First-principles data

According to optB88-vdW, the Lu_Sc defect (site 2 of 2) in YSc₄In₃N₈ (yttrium scandium indium nitride) (P2/m, No. 10) (1 in 12) (remark: doubtful: it includes the strain energy of another functional's geometry) has a substitution energy of 0.22 eV. According to MACE-MPA-0 (machine-learned potential), the Cl_Br defect (next to 2 K, 3 Rb and 1 Tl) in Rb₂KTlBr₄ (rubidium potassium thallium bromide) (P2/m, No. 10) (1 in 16) has a substitution energy of -0.29 eV.